formula & space group & system & method & remark & result \\
\hline
Zr3CAs & Cmcm & - & r2SCAN & - & net magnetic moment μ 0.00 μB per atom \\
NiPdZnZr & F-43m & - & r2SCAN & metallic, and in good metals electrons carry most of the heat & bulk modulus divided by modulus of rigidity 5.38; speed of longitudinal sound waves 4.71 km/s; speed of sound (transverse waves) 1.82 km/s; average sound velocity 2.06 km/s; Debye temperature (Θ_D) 248 K; κ_min 0.76 W/mK \\
Au3CuLa2 & Pmm2 & - & r2SCAN & - & Au 5d orbital occupancy per atom 9.6; Au 5d-band center vs. E_F (occupied states) -4.87 eV \\
LiBr7 & P-1 & - & r2SCAN+rVV10 & - & effective hole mass along a direction 3 degrees from the crystallographic b axis 2.1 m₀; m* of holes at 10° from the normal to (001) 18 m₀ \\
(20-1) AlSe3Y surface & Pm & outermost layer AlSe (out of AlSe2), subsurface Se, from the bulk band edges & r2SCAN+rVV10 & - & surface electron affinity (EA) 4.39 eV \\
LaIrAl4 & Cmcm & - & r2SCAN & - & real part of the relative permittivity at 633 nm -5.2; ε″(633 nm) 18 \\
InNY2 & C2/m & - & MACE-MPA-0 (machine-learned potential) & - & atomic volume 21.1 Å^3/atom \\
GaO4V & R3c & - & a learned potential, harmonic, on a structure that the potential relaxed and DFT didn't & - & frequency of the softest zone-centre optic mode with a machine-learning interatomic potential (negative when imaginary) 32 cm-1; highest Γ-point phonon frequency without LO-TO splitting (machine-learning potential) 1053 cm-1; minimum phonon frequency over cell-doubling q-points with a machine-learned interatomic potential (negative values denote imaginary frequencies) 34 cm-1; largest imaginary phonon frequency from a machine-learning potential (given as negative, 0 if none) 0 cm-1; phonon ω_max (MLIP) 1073 cm-1; mean phonon frequency ⟨ω⟩ (MLIP) 410 cm-1 \\